DFT results

Formula & Space group & Method & Remark & Result \\
\hline
AgZn2OH3 & P4/mmm & DFT-PBEsol & - & unit cell volume 76.76 Å³; number of atoms in the cell 7; volume per atom 10.97 Å³ \\
Mn2CoAl & F-43m & CHGNet 0.3.0 (machine-learned potential) & - & unit cell volume 189.2 Å³; number of atoms in the cell 16 \\
Fe2RhGe & F-43m & DFT (r2SCAN) & - & unit cell volume (Z = 4) 203.2 Å³ \\
Na2CrF4 & P21/c & DFT-PBE & - & unit cell volume 190.0 Å³; number of atoms in the cell 14 \\
Sc2Cu6Al & P-3m1 & DFT (r2SCAN) & - & unit cell volume 130.0 Å³; number of atoms in the cell 9 \\
CsKPtC2 & P3m1 & DFT (r2SCAN) & - & unit cell volume 134.5 Å³; number of atoms in the cell 5 \\
NbI5 & P-1 & BLYP & it relaxed far from the starting structure & unit cell volume 2225 Å³; number of formula units Z 2; volume per atom 185.4 Å³ \\
LuScNi3B6 & Amm2 & DFT (r2SCAN) & - & unit cell volume 216.0 Å³; number of atoms in the cell 22; volume per atom 9.820 Å³ \\
Cu3NiO5 & P-1 & r²SCAN+U & - & unit cell volume 174.6 Å³; number of formula units Z 2 \\
CsAlSeS & Ama2 & DFT (LDA) & - & unit cell volume 525.5 Å³; number of atoms in the cell 16 \\
Y2Rh4GaSi3 & P-4m2 & DFT (r2SCAN) & - & unit cell volume 166.5 Å³; number of atoms in the cell 10 \\
CdAs2 & I4122 & DFT-PBEsol & - & unit cell volume (Z = 4) 296.6 Å³ \\
LaNi2In2 & C2/m & DFT (r2SCAN) & - & unit cell volume 205.4 Å³; number of formula units Z 2; volume per atom 20.54 Å³ \\
TaSi5C6 & P3m1 & r²SCAN+rVV10 & - & unit cell volume (12 atoms) 131.3 Å³ \\
Gd3InO6 & Cmc21 & DFT (r2SCAN) & - & unit cell volume (Z = 4) 576.0 Å³ \\
GeSiC & Ima2 & hybrid DFT (HSE06) & - & unit cell volume (12 atoms) 161.7 Å³; volume per atom 13.47 Å³ \\
ZnSnO2 & Imma & SevenNet-l3i5 (machine-learned potential) & - & unit cell volume 297.9 Å³; number of atoms in the cell 16 \\
Rh2Al9 & P21/c & DFT (r2SCAN) & - & unit cell volume 350.9 Å³; number of formula units Z 2 \\
H3Br4O2Cl & P1 & optB86b-vdW & - & unit cell volume 227.2 Å³; number of formula units Z 1 \\
delta-LiAlO2 & - & MACE-MPA-0 (machine-learned potential) & - & unit cell volume (16 atoms) 129.4 Å³; volume per atom 8.088 Å³ \\
RhGaAl & F-43m & DFT (r2SCAN) & - & unit cell volume (Z = 4) 198.4 Å³; volume per atom 16.53 Å³ \\
LiO2 & P-421m & DFT (r2SCAN) & - & unit cell volume 49.08 Å³; number of atoms in the cell 6 \\
ordered Ba1.5Sr1.5Sn0.5Ge0.5O & R-3m & AM05 & - & unit cell volume (hexagonal axes, 30 atoms) 856.3 Å³; volume per atom 28.54 Å³ \\
La6WO12 & R-3 & PET-OMAD-S (machine-learned potential) & - & unit cell volume (hexagonal axes) 926.3 Å³; number of formula units Z 3; volume per atom 16.25 Å³ \\